Simulation summary

crystal	symmetry	system	theory	remark	result
tetragonal Cu<sub>2</sub>BiF<sub>8</sub>	I422	-	r2SCAN	-	states at Fermi level with spin-orbit coupling 0.31 per eV per atom
AuGeTe	P1	-	r2SCAN+rVV10	-	mean Bader charge (Au) -0.34 e; mean Bader charge (Ge) 0.40 e; mean Bader charge (Te) -0.06 e
orthorhombic BeCd<sub>2</sub>O<sub>3</sub>	Cmc2<sub>1</sub>	vanadium atom occupying a Cd lattice site, in the growth that favours it most	r2SCAN with HSE06 band edges	further charges may be stable	formation energy with Fermi level at valence band top (charge +3) -5.20 eV; formation energy with Fermi level at valence band top (charge +2) -4.00 eV
trigonal In<sub>2</sub>Ni<sub>2</sub>O<sub>5</sub>	P-3	-	r2SCAN+U	-	calculated band gap 1.67 eV